Calculated properties

## SrCu2RhN3 in Pmm2, orthorhombic
DFT (r2SCAN) results
largest local moment: 0.06 Bohr magnetons
magnetization: 0.01 T
modulus of the electron spin polarization P(E_F): 5 %

## Gd3SbO7 in Cmcm, orthorhombic
DFT (r2SCAN) results
C44: 102 GPa
C55: 91.9 GPa
C66: 83.6 GPa

## AlB2PAs2 in Imm2, orthorhombic, at 15 GPa
DFT (r2SCAN) results
wavenumber of the lowest-lying optical phonon at the Brillouin zone centre (negative if imaginary): 140.9 cm⁻¹
lattice thermal conductivity (κ_xx + κ_yy + κ_zz)/3 at 300 K: 138.1 W/m·K
mean phonon thermal conductivity κ_ph at 300 K, excluding phonon-isotope scattering: 139.4 W/m·K

## SnIr2Se5 in P2/m, monoclinic
hybrid DFT (HSE06) results
calculated smallest valence-to-conduction band separation at the same k-point: 1.41 eV
calculated E_g^SOC: 1.14 eV
calculated lowest direct energy gap with spin–orbit effects: 1.42 eV

## wolframite-type ScTaO4 in P2/c, (010) surface, ending in 2 O over Sc
DFT (r2SCAN) results
γ_surf: 1.1 J/m2

## RhOF in Pmmn, orthorhombic
r2SCAN+rVV10 results
linear pressure coefficient of E_g: -11.1 meV/GPa
calculated dE_g/d ln V: 0.76 eV
calculated volume deformation potential of the minimum direct band gap: 0.76 eV
hydrostatic bulk modulus: 68.1 GPa

## I4/mcm W5Si3(101) on Pm-3m LaMg(111), fit 2
r2SCAN+rVV10 results
interfacial work of separation: 3.17 J/m2
smallest cross-interface atomic separation: 2.61 angstrom
contact potential V_c: 2.08 eV

## InGeS3 in C2/m, monoclinic
r2SCAN+rVV10 and r2SCAN results
Fröhlich coupling constant α for electrons: 0.848
polaron binding energy E_pol (electron): 24 meV
polaron-renormalized electron effective mass: 0.37 m₀
average LO phonon energy: 28 meV

## Sr2HfSe4 in Pbca, orthorhombic
hybrid DFT (HSE06) results
calculated VBM–CBM gap: 1.9 eV

## TlV3O6(SeO3)2 in P63, hexagonal
DFT (r2SCAN) results
⟨q_Bader⟩(Tl): 0.89 e
⟨q_Bader⟩(V): 2.32 e
⟨q_Bader⟩(Se): 2.15 e
⟨q_Bader⟩(O): -1.01 e

## tungsten diselenide in P63/mmc, hexagonal
hybrid DFT (HSE06) results
calculated energy gap including spin-orbit interaction: 1.42 eV
measured: WSe2 (2H, P63/mmc): band gap 1.2 eV (bulk, indirect)

## Zr2WRe3 in R-3m, rhombohedral
DFT (r2SCAN) results
bulk elastic modulus: 254 GPa

## ScPtZn3 in Pm-3m, cubic
DFT (r2SCAN) results
σ_abs/V for a small spherical nanoparticle in water at λ = 400–700 nm: 22 μm²/μm³
σ_abs/V for a small spherical nanoparticle in water at λ = 700–1350 nm: 5.7 μm²/μm³

## Cu3Au3Al2 in Immm, orthorhombic
DFT (r2SCAN) results
imaginary part of the interband dielectric function at 3 eV: 9.4
imaginary part of the interband dielectric function at 5 eV: 4.7

## Ag4USe5 in I4/m, tetragonal
DFT (r2SCAN) results
atomic volume: 22 Å³ per atom

## δ-Pd2Al3, substitutional silicon impurity at the palladium site (SiPd), 1 in 18
rMS-RPBEl results
remark: doubtful: it includes the strain energy of another functional's geometry
substitution energy E_sub: 2.6 eV

## CsFeMoO5 in Pna21, orthorhombic
DFT (r2SCAN) results
net magnetization: 0.0 Bohr magnetons per atom

## hcp Ru in P63/mmc, (0001) surface
the study of adsorption in HSE06+D4 (starting from r2SCAN's structures) results
CO adsorption energy (HSE06+D4): -2.25 eV

## C12H18Br4 in Cc, monoclinic, hydrogen vacancy defect (VH), site 4a at 0.39 0.4 0.06, in equilibrium with the phases into which the crystal would decompose
r2SCAN+rVV10 with HSE06 band edges results
remark: further charges may be stable
midgap formation energy: 1.14 eV

## Mg7Ir2Au2 in P-1, triclinic
DFT (r2SCAN) results
ρλ product along the least favorable axis: 21.5 ×10⁻¹⁶ Ω m²

## MgCdS2 in P-4m2, tetragonal, on the lattice of MgCdSe2
SevenNet-0 (machine-learned potential) results
bulk elastic modulus: 27 GPa

## Ruddlesden-Popper Nd4Ni3O10 in P21/c, monoclinic
r2SCAN+U results
ΔE_f: -2.7 eV per atom

## BaPt2ZnSn in I-4m2
DFT (r2SCAN) results
R(450 nm): 46 %
R(550 nm): 50 %
R(633 nm): 57 %
R(650 nm): 58 %

## La3CoSn in Pm-3m, -0.8% biaxial strain in the (111) plane
hybrid DFT (HSE06) results
wavenumber of the lowest-lying optical phonon at the Brillouin zone centre (negative if imaginary): 68.87 cm⁻¹